Computed values

vdW-DF-cx run on A15 Cr3Si finished: unit cell volume (Z = 2) = 89.60 Å³